| Crystal | Symmetry | Theory | Result |
|---|---|---|---|
| monoclinic SSc$_4$Te$_5$ | C2/m, no. 12 | r2SCAN+rVV10 | conventional cell volume 552.2 Å³; number of formula units Z 2; volume per atom 27.61 Å³ |
| tetragonal Ta-Cr compound Ta$_5$Cr | P4/mmm, no. 123 | r2SCAN+rVV10 | unit-cell volume (Z = 1) 100.8 Å³ |
| orthorhombic Nb-Hg-Bi compound Nb$_6$HgBi | Cmcm, no. 63 | DFT-r2SCAN | unit-cell volume (32 atoms) 658.2 Å³ |
| monoclinic Ba$_2$Cd$_4$Ge$_3$Li$_4$Si | Cm, no. 8 | PET-OMat-S (machine-learned potential) | unit cell volume 648.6 Å³; number of formula units Z 2 |